ScSn5 [Cmmm] was studied in r2SCAN, where its C_abs/V of a small sphere in water (400–700 nm) equals 9.2 μm²/μm³ and its C_abs/V of a small sphere in water (700–1350 nm) equals 2.1 μm²/μm³.

CePt [Cmcm] was studied in r2SCAN, where its C_abs/V of a small sphere in water (400–700 nm) equals 13 μm²/μm³ and its C_abs/V of a small sphere in water (700–1350 nm) equals 9.6 μm²/μm³.

Within r2SCAN, BaIr4As12 [Im-3] is found to have a C_abs/V of a small sphere in water (400–700 nm) of 4.5 μm²/μm³ and a C_abs/V of a small sphere in water (700–1350 nm) of 6.9 μm²/μm³.

Within r2SCAN, SrCu4Au8 [I4/mmm] is found to have a C_abs/V of a small sphere in water (400–700 nm) of 25 μm²/μm³ and a C_abs/V of a small sphere in water (700–1350 nm) of 3.0 μm²/μm³.